Compound, Symmetry, Theory, Result
Sr2Ir3Zn2, No. 12, r2SCAN, Fermi-level DOS projected onto Sr 4d orbitals (per eV per Sr atom) 0.16; Fermi-level DOS projected onto Ir 5d orbitals (per eV per Ir atom) 0.44; Fermi-level DOS projected onto Zn 3d orbitals (per eV per Zn atom) 0.007
CaSc2Au2, No. 127, r2SCAN, Fermi-level DOS projected onto Ca 3d orbitals (per eV per Ca atom) 0.56; Fermi-level DOS projected onto Sc 3d orbitals (per eV per Sc atom) 1.18; Fermi-level DOS projected onto Au 5d orbitals (per eV per Au atom) 0.055
NiSi3, No. 11, r2SCAN, Fermi-level DOS projected onto Ni 3d orbitals (per eV per Ni atom) 0.31; Fermi-level DOS projected onto Si 3p orbitals (per eV per Si atom) 0.16
SrAl2, P4/nmm, r2SCAN, Fermi-level DOS projected onto Sr 4d orbitals (per eV per Sr atom) 0.20; Fermi-level DOS projected onto Al 3p orbitals (per eV per Al atom) 0.13
TiV5Mo6, No. 71, r2SCAN, Fermi-level DOS projected onto Ti 3d orbitals (per eV per Ti atom) 1.09; Fermi-level DOS projected onto V 3d orbitals (per eV per V atom) 0.72; Fermi-level DOS projected onto Mo 4d orbitals (per eV per Mo atom) 0.68
Y2Ni4SbAs3, No. 115, r2SCAN, Fermi-level DOS projected onto Y 4d orbitals (per eV per Y atom) 0.45; Fermi-level DOS projected onto Ni 3d orbitals (per eV per Ni atom) 0.59; Fermi-level DOS projected onto Sb 5s orbitals (per eV per Sb atom) 0.042; Fermi-level DOS projected onto Sb 5p orbitals (per eV per Sb atom) 0.25; Fermi-level DOS projected onto As 4s orbitals (per eV per As atom) 0.047; Fermi-level DOS projected onto As 4p orbitals (per eV per As atom) 0.32
TiRh4Pt4, No. 8, r2SCAN, Fermi-level DOS projected onto Ti 3d orbitals (per eV per Ti atom) 0.37; Fermi-level DOS projected onto Rh 4d orbitals (per eV per Rh atom) 1.26; Fermi-level DOS projected onto Pt 5d orbitals (per eV per Pt atom) 0.81
Sc2MgRh4Al, P4/mmm, r2SCAN, Fermi-level DOS projected onto Sc 3d orbitals (per eV per Sc atom) 0.31; Fermi-level DOS projected onto Rh 4d orbitals (per eV per Rh atom) 0.20; Fermi-level DOS projected onto Al 3p orbitals (per eV per Al atom) 0.32
bismuth phosphide (BiP), No. 12, r2SCAN+rVV10, Fermi-level DOS projected onto Bi 6s orbitals (per eV per Bi atom) 0.038; Fermi-level DOS projected onto Bi 6p orbitals (per eV per Bi atom) 0.38; Fermi-level DOS projected onto P 3p orbitals (per eV per P atom) 0.15
Ti3IrAl2C, Fd-3m, r2SCAN, Fermi-level DOS projected onto Ti 3d orbitals (per eV per Ti atom) 1.02; Fermi-level DOS projected onto Ir 5d orbitals (per eV per Ir atom) 0.24; Fermi-level DOS projected onto Al 3p orbitals (per eV per Al atom) 0.22; Fermi-level DOS projected onto C 2p orbitals (per eV per C atom) 0.056
Mg3Pd6Al, No. 11, r2SCAN, Fermi-level DOS projected onto Pd 4d orbitals (per eV per Pd atom) 0.19; Fermi-level DOS projected onto Al 3p orbitals (per eV per Al atom) 0.44
Dy5Bi3, No. 62, r2SCAN+rVV10, Fermi-level DOS projected onto Dy 5d orbitals (per eV per Dy atom) 0.94; Fermi-level DOS projected onto Bi 6s orbitals (per eV per Bi atom) 0.007; Fermi-level DOS projected onto Bi 6p orbitals (per eV per Bi atom) 0.097
AcOsAl4Si2, No. 123, r2SCAN, Fermi-level DOS projected onto Ac 6d orbitals (per eV per Ac atom) 0.26; Fermi-level DOS projected onto Ac 5f orbitals (per eV per Ac atom) 0.19; Fermi-level DOS projected onto Os 5d orbitals (per eV per Os atom) 0.34; Fermi-level DOS projected onto Al 3p orbitals (per eV per Al atom) 0.28; Fermi-level DOS projected onto Si 3p orbitals (per eV per Si atom) 0.19
Ca4Cu5Ge3, Cm, r2SCAN, Fermi-level DOS projected onto Ca 3d orbitals (per eV per Ca atom) 0.25; Fermi-level DOS projected onto Cu 3d orbitals (per eV per Cu atom) 0.053; Fermi-level DOS projected onto Ge 4s orbitals (per eV per Ge atom) 0.016; Fermi-level DOS projected onto Ge 4p orbitals (per eV per Ge atom) 0.25
Y2RhIr, No. 123, r2SCAN, Fermi-level DOS projected onto Y 4d orbitals (per eV per Y atom) 0.18; Fermi-level DOS projected onto Rh 4d orbitals (per eV per Rh atom) 0.28; Fermi-level DOS projected onto Ir 5d orbitals (per eV per Ir atom) 0.35
La2ZrFe9, No. 166, r2SCAN, Fermi-level DOS projected onto La 5d orbitals (per eV per La atom) 0.58; Fermi-level DOS projected onto La 4f orbitals (per eV per La atom) 0.10; Fermi-level DOS projected onto Zr 4d orbitals (per eV per Zr atom) 0.78; Fermi-level DOS projected onto Fe 3d orbitals (per eV per Fe atom) 0.61
Sc6AuZn3, No. 11, r2SCAN, Fermi-level DOS projected onto Sc 3d orbitals (per eV per Sc atom) 0.79; Fermi-level DOS projected onto Au 5d orbitals (per eV per Au atom) 0.047; Fermi-level DOS projected onto Zn 3d orbitals (per eV per Zn atom) 0.016
SrRhPtGe2, No. 129, r2SCAN, Fermi-level DOS projected onto Sr 4d orbitals (per eV per Sr atom) 0.38; Fermi-level DOS projected onto Rh 4d orbitals (per eV per Rh atom) 0.32; Fermi-level DOS projected onto Pt 5d orbitals (per eV per Pt atom) 0.28; Fermi-level DOS projected onto Ge 4s orbitals (per eV per Ge atom) 0.049; Fermi-level DOS projected onto Ge 4p orbitals (per eV per Ge atom) 0.37
CaLaAuSn, F-43m, r2SCAN, Fermi-level DOS projected onto Ca 3d orbitals (per eV per Ca atom) 0.071; Fermi-level DOS projected onto La 5d orbitals (per eV per La atom) 0.23; Fermi-level DOS projected onto La 4f orbitals (per eV per La atom) 0.048; Fermi-level DOS projected onto Au 5d orbitals (per eV per Au atom) 0.010; Fermi-level DOS projected onto Sn 5s orbitals (per eV per Sn atom) 0.004; Fermi-level DOS projected onto Sn 5p orbitals (per eV per Sn atom) 0.10
Mg2In5, C2/c, r2SCAN, Fermi-level DOS projected onto In 5s orbitals (per eV per In atom) 0.14; Fermi-level DOS projected onto In 5p orbitals (per eV per In atom) 0.39
MgSc2S3, No. 62, r2SCAN, Fermi-level DOS projected onto Sc 3d orbitals (per eV per Sc atom) 0.89; Fermi-level DOS projected onto S 3p orbitals (per eV per S atom) 0.048
ScTiNi4Ga2, No. 187, r2SCAN, Fermi-level DOS projected onto Sc 3d orbitals (per eV per Sc atom) 0.68; Fermi-level DOS projected onto Ti 3d orbitals (per eV per Ti atom) 1.28; Fermi-level DOS projected onto Ni 3d orbitals (per eV per Ni atom) 0.44; Fermi-level DOS projected onto Ga 4s orbitals (per eV per Ga atom) 0.026; Fermi-level DOS projected onto Ga 4p orbitals (per eV per Ga atom) 0.64
Sc3Ru4Sn, No. 166, r2SCAN, Fermi-level DOS projected onto Sc 3d orbitals (per eV per Sc atom) 0.26; Fermi-level DOS projected onto Ru 4d orbitals (per eV per Ru atom) 0.82; Fermi-level DOS projected onto Sn 5s orbitals (per eV per Sn atom) 0.041; Fermi-level DOS projected onto Sn 5p orbitals (per eV per Sn atom) 0.27
Hf2MoCr3, No. 166, r2SCAN, Fermi-level DOS projected onto Hf 5d orbitals (per eV per Hf atom) 0.44; Fermi-level DOS projected onto Mo 4d orbitals (per eV per Mo atom) 0.35; Fermi-level DOS projected onto Cr 3d orbitals (per eV per Cr atom) 0.60